Formula, Symmetry, Theory, Result
WFeNi2, I-4m2, DFT (r2SCAN), EFG V_zz (W) -1.06 ×10²¹ V/m²; (V_xx − V_yy)/V_zz at the W site 0.00; EFG V_zz (Fe) -2.81 ×10²¹ V/m²; (V_xx − V_yy)/V_zz at the Fe site 0.00
Sr2Au4AlGe3, P-4m2, DFT (r2SCAN), EFG V_zz (Sr) 1.69 ×10²¹ V/m²; (V_xx − V_yy)/V_zz at the Sr site 0.94; magnitude of e²qQ/h at the Sr site 12.5 MHz; Sr NQR frequency ν_NQR (highest line) 1.92 MHz; EFG V_zz (Al) -1.77 ×10²¹ V/m²; (V_xx − V_yy)/V_zz at the Al site 0.00
Sr2SnS3F2, Pnma, DFT (r2SCAN), EFG V_zz (Sr) 2.93 ×10²¹ V/m²; (V_xx − V_yy)/V_zz at the Sr site 0.11; magnitude of e²qQ/h at the Sr site 21.6 MHz; Sr NQR frequency ν_NQR (highest line) 3.60 MHz; EFG V_zz (Sn) -17.9 ×10²¹ V/m²; (V_xx − V_yy)/V_zz at the Sn site 0.30
CrN2Se2, C2/m, r2SCAN+rVV10, EFG V_zz (Cr) -4.43 ×10²¹ V/m²; (V_xx − V_yy)/V_zz at the Cr site 0.17; magnitude of e²qQ/h at the Cr site 16.1 MHz; Cr NQR frequency ν_NQR (highest line) 8.07 MHz; EFG V_zz (N) -11.5 ×10²¹ V/m²; (V_xx − V_yy)/V_zz at the N site 0.01
Y2BeO4, Pnma, DFT (r2SCAN), EFG V_zz (Be) 1.24 ×10²¹ V/m²; (V_xx − V_yy)/V_zz at the Be site 0.08; magnitude of e²qQ/h at the Be site 1.59 MHz; Be NQR frequency ν_NQR (highest line) 0.795 MHz
ScFeRuSi2, I-4m2, DFT (r2SCAN), EFG V_zz (Sc) -1.79 ×10²¹ V/m²; (V_xx − V_yy)/V_zz at the Sc site 0.09; magnitude of e²qQ/h at the Sc site 9.54 MHz; Sc NQR frequency ν_NQR (highest line) 2.04 MHz; EFG V_zz (Fe) -0.82 ×10²¹ V/m²; (V_xx − V_yy)/V_zz at the Fe site 0.12
CaNi5P2, Immm, DFT (r2SCAN), EFG V_zz (Ca) 0.76 ×10²¹ V/m²; (V_xx − V_yy)/V_zz at the Ca site 0.46; magnitude of e²qQ/h at the Ca site 0.751 MHz; Ca NQR frequency ν_NQR (highest line) 0.157 MHz; EFG V_zz (P) 2.76 ×10²¹ V/m²; (V_xx − V_yy)/V_zz at the P site 0.42
CaAg3Al3, P21/m, DFT (r2SCAN), EFG V_zz (Ca) 0.96 ×10²¹ V/m²; (V_xx − V_yy)/V_zz at the Ca site 0.89; magnitude of e²qQ/h at the Ca site 0.945 MHz; Ca NQR frequency ν_NQR (highest line) 0.185 MHz